Computed values

SnO [P31c] / TASK / calculated E$_{g}$^dir − E$_{g}$ (TASK): 0.18 eV